Computed values

[r²SCAN+rVV10] Al3SbTe3 in Cm, (111) surface: γ_surf = 0.60 J/m2
[DFT (r2SCAN)] Ta4CrMn3 in P4/mmm: unscreened Drude plasma energy = 4.46 eV, minimum Drude plasma frequency over polarization directions = 3.92 eV, lowest plasmon frequency = 22.49 eV, solar-weighted absorptance of an optically thick sample = 44 %, visible light transmittance of a 10 nm film = 13 %, hyperbolic bandwidth = 0.00 eV